DFT results

| compound | symmetry | method | remark | result |
|---|---|---|---|---|
| VFeCoGe | F-43m | PBEsol+DMFT | - | Sommerfeld parameter γ 47.56 mJ/(mol K²) |
| dysprosium rhodium germanide (DyRhGe) | Pnma | r2SCAN | - | distance to the convex hull 0.0 meV/atom; Fermi-level density of states 0.40 per eV per atom; γ_bare 2.85 mJ/(mol K²); mass per unit volume 10.08 g/cm^3 |
| NbAlB4 | Immm | r2SCAN | - | distance to the convex hull 33 meV/atom; cohesive energy Ec 6.20 eV/atom; Fermi-level density of states 0.17 per eV per atom; γ_bare 2.46 mJ/(mol K²); mass per unit volume 5.06 g/cm^3 |
| yttrium rhodium arsenide (Y4Rh7As6) | Im-3m | r2SCAN | - | distance to the convex hull 8 meV/atom; cohesive energy Ec 5.32 eV/atom; Fermi-level density of states 0.40 per eV per atom; γ_bare 16.1 mJ/(mol K²); mass per unit volume 8.67 g/cm^3 |
| B6AsP5 | C222 | r2SCAN, harmonic | - | first phonon band gap edge ratio from r2SCAN (upper/lower, 1 when there is no gap) 1.29; phonon zero-point energy computed with the r2SCAN functional 98.9 meV/atom; r2SCAN phonon entropy Sph(298 K) 127 J/(mol K) |
| scandium tungsten nitride (Sc3WN5) | P2_1/m | PET-MAD, harmonic, on a structure that the potential relaxed and DFT didn't | - | ω_upper/ω_lower of the lowest phonon gap (MLIP, 1 if none) 1.01; zero-point energy from a machine-learned potential 73.1 meV/atom; S_vib (298 K, MLIP) 151.2 J/(mol K) |
| SrGe7P12 | R-3 | r2SCAN | - | vibrational entropy at 50 K 66 J/(mol K); vibrational entropy at 100 K 178 J/(mol K); vibrational entropy at 200 K 390 J/(mol K); vibrational entropy at 298 K 554 J/(mol K); vibrational entropy at 600 K 878 J/(mol K); vibrational entropy at 1000 K 1126 J/(mol K) |
| lanthanum rhodium silver carbide (La2RhAgC) | P4/mmm | r2SCAN | - | distance to the convex hull 87 meV/atom; cohesive energy Ec 5.18 eV/atom; Fermi-level density of states 0.38 per eV per atom; γ_bare 4.55 mJ/(mol K²); mass per unit volume 7.42 g/cm^3 |
| HfTi2Al2 intermetallic | P4/mbm | r2SCAN | - | distance to the convex hull 65 meV/atom; cohesive energy Ec 4.94 eV/atom; Fermi-level density of states 0.57 per eV per atom; γ_bare 6.70 mJ/(mol K²); mass per unit volume 6.14 g/cm^3; heat of formation with spin-orbit effects included -0.359 eV/atom |
| scandium zirconium sulfide (Sc2ZrS5) | C2/m | a learned potential, quasi-harmonic to first order, at constant pressure, without any electrons' part, on a structure that the potential relaxed and DFT didn't | - | heat capacity at constant pressure at 300 K by a learned potential 179.2 J/(mol K) |
| Co-substituted Pt8Al21 (8 of 16 Pt sites) | - | r2SCAN | - | (V_compound − V_elements)/V_elements -4.27 %; formation enthalpy ΔHf -0.6003 eV/atom; energy relative to competing phases 0.0074 eV/atom |
| melt-quenched amorphous Y2O3/B2O3-doped SiO2 (10.2 mol% Y2O3 and 2.8 mol% B2O3) | - | r2SCAN+rVV10 | a learned potential made the glass | vibrational entropy at 300 K 1.83 k_B per atom; zero-point vibrational energy (ZPVE) 98.9 meV/atom |